First-principles data

| Formula | Space group | Method | MLIP atomic volume at 300 K with phonon contributions [Å³ per atom] |
|---|---|---|---|
| PrPd2Hg6Bi | I4/mmm, tetragonal | a learned potential, at 300 K with vibrations, on a structure that the potential relaxed and DFT didn't | 23.20 |